Simulation summary

monoclinic RbNpVO6 [C2] by HSE06 => maximum absolute local magnetic moment on Np (atomic-sphere integration) 0.81 μB
tetragonal Hf5As4 [I4/m] by r2SCAN => D(E) averaged from about 0.2 eV below to about 0.2 eV above E_F 0.533 states/eV per atom
tetragonal Zn9Ga2Al [P4/mmm] by r2SCAN => V_zz(Al) -0.24 ×10²¹ V/m², EFG asymmetry parameter η at the Al site 0.00, Al quadrupolar coupling magnitude 0.855 MHz, highest ν_NQR(Al) 0.257 MHz
BiSbS3 [Pnma], (001) surface, ending in S over Sb, from the bulk band edges by r²SCAN+rVV10 => surface ionization potential (IP) 5.81 eV
MgSn3Te4 [R3m] by r²SCAN+rVV10 => bulk modulus B_0 36 GPa
film of LaOS(201) on BaSnO3(100) by r²SCAN+rVV10 => work of separation 1.57 J/m2, minimum interfacial distance 1.96 Å, interface dipole 0.348 eV
potarite (PdHg) by r2SCAN => bulk resistivity times mean free path along the axis where the product is largest 15.0 ×10⁻¹⁶ Ω m²
triclinic Mn2PaNbO8 [P1] by r²SCAN+U => VB effective density of states at 300 K 2.4e+20 cm^-3, VB1–VB2 splitting in the spin channel of the VBM 0.21 eV, depth of the opposite-spin valence-band top below the VBM 0.03 eV